{"formula": "SrIrCuGa", "sg": "R3m", "xc": "r²SCAN", "mean Bader basin volume (Sr) [Å³]": 20.7, "mean Bader basin volume (Ir) [Å³]": 28.5, "mean Bader basin volume (Cu) [Å³]": 18.2, "mean Bader basin volume (Ga) [Å³]": 18.1}
{"formula": "Y3Ni2Zn9", "sg": "Immm, #71", "xc": "r²SCAN", "mean Bader basin volume (Y) [Å³]": 15.7, "mean Bader basin volume (Ni) [Å³]": 15.9, "mean Bader basin volume (Zn) [Å³]": 17.3}
{"formula": "Fr2Mg2S3", "sg": "C2/m, #12", "xc": "r2SCAN+rVV10", "mean Bader basin volume (Fr) [Å³]": 41.3, "mean Bader basin volume (Mg) [Å³]": 6.3, "mean Bader basin volume (S) [Å³]": 38.4}
{"formula": "ZnSc4N2S", "sg": "P-6m2, #187", "xc": "r²SCAN", "mean Bader basin volume (Zn) [Å³]": 27.7, "mean Bader basin volume (Sc) [Å³]": 10.3, "mean Bader basin volume (N) [Å³]": 15.1, "mean Bader basin volume (S) [Å³]": 21.8}